At the r2SCAN meta-GGA level, BaGaSnH (P3m1) shows a dimensionless Fröhlich coupling strength for electrons of 0.093, a conduction-band polaron binding energy of 3.1 meV, a polaron mass for electrons of 0.044 m0, a Fröhlich polaron coupling constant for holes of 0.162, a polaronic binding energy of a hole of 5.5 meV and a hole polaron effective mass of 0.19 m0.

According to r2SCAN+SOC, SrLiAs (P-6m2) has a me* of 0.78 m0.

According to SCAN+rVV10, InGaScAsS3 (Cm) has a volume of 25.8 A^3/atom.

At the r2SCAN meta-GGA level, CaPd3Pt2 (P6/mmm) shows a calcium electric field gradient (Vzz) of 3.55 ×10²¹ V/m², a Ca quadrupolar asymmetry parameter ηQ of 0.00, a Ca quadrupolar coupling magnitude of 3.51 MHz and a max. NQR freq. (Ca) of 0.751 MHz.

According to r2SCAN+U, CaMn2(PO4)2 (C2/c) has a calcium electric field gradient (Vzz) of 1.53 ×10²¹ V/m², a Ca quadrupolar asymmetry parameter ηQ of 0.76, a Ca quadrupolar coupling magnitude of 1.51 MHz and a max. NQR freq. (Ca) of 0.303 MHz.

At the r2SCAN meta-GGA level, BaSr3Pd2O4F4 (P4mm) shows a Curie point Tc of 11 K, a molecular-field ordering temperature of 26 K, a paramagnetic Curie temperature θp of 26 K and a magnon bandwidth W of 187 meV.

At the DFT-LDA level, MoRu3Al2 (P4/mmm) shows a density of states within about 0.2 eV of the Fermi energy of 0.648 states/eV per atom.

According to r2SCAN meta-GGA, polarite (PdBi) has a net magnetic moment μ of 0.00 μB per atom.

At the r2SCAN shifted to the HSE06 gap+SOC level, Rb2Mg2BiSb (P4mm) shows a theoretical blueshift of the absorption onset from the bandgap of 0.32 eV, an energy at which direct absorption first reaches 10 per micrometre of 2.19 eV, a direct absorption coefficient at 589 nm of 7.5 per μm and an ideal solar conversion efficiency of a 0.5 micron thick PV cell without phonon-assisted absorption of 24.5 %.

At the HSE06 hybrid DFT level, the (001) face of barite-type TlO4Cl (film thickness 3.7 Å) shows a surface IP of 8.37 eV.

According to r2SCAN+rVV10, from the optical spectrum, BaMn2Te6 (I4/mmm) has a Drude plasma energy ħω_p of 5.62 eV.

At the r2SCAN meta-GGA level, Cs2MgH4 (I4/mmm) (ε_biax = -1.2% in the (100) plane) shows a wavenumber of the lowest-lying optical phonon at the Brillouin zone centre (negative if imaginary) of 62.33 cm-1, an ε∞ (isotropic average) of 3.412 and a polarization-averaged long-wavelength refractive index of 1.847.

According to r2SCAN+rVV10, RbSrSbCl6 (P312) has an electron DOS effective mass of 1.9 m0, an effective density of states in the conduction band at 300 K of 6.8e+19 per cm³, an energy separation to the next conduction band of 0.22 eV, an effective hole mass of 8.8 m0, a valence band DOS mass of 8.8 m0 and a valence-band effective DOS at 300 K of 6.6e+20 per cm³.

According to r2SCAN+U+rVV10, VCl2·2H2O (C2/m) has a separation of the two highest valence bands in the VBM spin channel of 0.18 eV.

At the r2SCAN meta-GGA level, ordered Ge0.5Si0.5O2 (P3_121) shows a pressure derivative of the highest mode frequency of 0.7 cm-1/GPa, a γi of the highest-frequency mode of 0.02, a lowest Grüneisen parameter among modes from 50 cm-1 upward of -0.13 and a B0 of 42 GPa.

According to r2SCAN+rVV10, BaAg6Te4 (Cm) has a mean Bader effective charge QB of Ag of 0.12 e, a mean Bader effective charge QB of Ba of 1.40 e and a mean Bader effective charge QB of Te of -0.53 e.